Computed values

monoclinic Pt$_{2}$Si$_{2}$Zn [C2/m, no. 12] | PBEsol | unit cell volume (Z = 2) 158.8 Å³
trigonal Nb$_{2}$Se$_{3}$ [P3m1, no. 156] | rVV10 | unit cell volume 104.9 Å³ | number of formula units Z 1
tetragonal BGaN$_{2}$ [P$\bar{4}$m2, no. 115] | optB88-vdW | unit cell volume 34.74 Å³ | number of formula units Z 1 | volume per atom 8.685 Å³
HgGa2PbBr4 [C2/m] | r²SCAN | unit cell volume 498.8 Å³ | number of atoms in the cell 16
RhAs [Pnma] | LDA | unit cell volume 120.0 Å³ | number of formula units Z 4 | volume per atom 15.00 Å³
cubic H$_{6}$HfNaRe [F$\bar{4}$3m, no. 216] | r²SCAN | unit cell volume (Z = 4) 302.0 Å³ | volume per atom 8.390 Å³
Cs2Mn3S4 [Ibam] | r²SCAN | unit cell volume 954.7 Å³ | number of formula units Z 4
Ga4SnSe7 [Pc] | MS2 | unit cell volume (24 atoms) 647.3 Å³
Si2GeO6 [C2] | rigid-ion Morse (force field) | unit cell volume (18 atoms) 247.3 Å³ | volume per atom 13.74 Å³
monoclinic BaBiO$_{3}$ [C2/m, no. 12] | vdW-DF2 | unit cell volume 368.8 Å³ | number of atoms in the cell 20
SrZrPt2Zn2 [P-3m1] | PBEsol | unit cell volume 121.2 Å³ | number of atoms in the cell 6 | volume per atom 20.20 Å³
L12 NiPt$_{3}$ [Pm$\bar{3}$m, no. 221] | PBE | unit cell volume 58.34 Å³ | number of formula units Z 1 | volume per atom 14.58 Å³
tetragonal Bi$_{5}$In$_{2}$Ni$_{4}$Sn [P$\bar{4}$2m, no. 111] | PET-OMat-S (machine-learned potential) | unit cell volume (Z = 1) 277.0 Å³ | volume per atom 23.08 Å³
orthorhombic GeSi [Fmmm, no. 69] | Tersoff (force field) (remark: doubtful: it relaxed to a cell whose proportions differ from the given one's by over 8%) | unit cell volume 360.9 Å³ | number of formula units Z 8
tetragonal AgIr$_{3}$Ti$_{8}$ [P4/mmm, no. 123] | PET-OMat-S (machine-learned potential) | unit cell volume (Z = 1) 192.3 Å³ | volume per atom 16.02 Å³
tetragonal CdHgS$_{2}$ [I$\bar{4}$2d, no. 122] | PBEsol+D3(BJ) | unit cell volume 390.2 Å³ | number of formula units Z 4